* CoCuMo2 [P4/mmm, tetragonal]: SevenNet-0 (machine-learned potential) conventional cell volume 52.53 Å³, number of atoms in the cell 4, volume per atom 13.13 Å³
* CuInSeS [I212121]: DFT-HSE06 conventional cell volume 370.4 Å³, number of formula units Z 4
* O9V4Zn2 [P1, triclinic]: PBE+U conventional cell volume 319.8 Å³, number of formula units Z 2
* HfZr2TiO8 [Amm2]: DFT-PBEsol conventional cell volume 256.9 Å³, number of formula units Z 2
* Cs4F10Hg3 [I4/mmm, tetragonal]: DFT-r2SCAN conventional cell volume 696.7 Å³, number of atoms in the cell 34
* AgCu(NH3)4(SCN)3 [C2/m]: r²SCAN+rVV10 conventional cell volume (Z = 4) 1215 Å³
* CdHRh [P4/mmm, tetragonal]: DFT-r2SCAN conventional cell volume 73.74 Å³, number of atoms in the cell 6
* Fe4SeTe3 [P4mm, tetragonal]: PBE+D3(BJ) conventional cell volume 156.6 Å³, number of formula units Z 1, volume per atom 19.58 Å³
* Cl6GeMnRb2 [Fm-3m, cubic]: DFT-r2SCAN conventional cell volume 1088 Å³, number of formula units Z 4
* Cs2RbFeF6 [Fm-3m]: CHGNet 0.3.0 (machine-learned potential) conventional cell volume (40 atoms) 824.5 Å³, volume per atom 20.61 Å³
* Sc2Ti4Si3N3 [C2/c]: DFT-r2SCAN conventional cell volume 626.4 Å³, number of formula units Z 4
* CoAgTe4 [P21/c]: PET-OMat-S (machine-learned potential) conventional cell volume (Z = 2) 296.6 Å³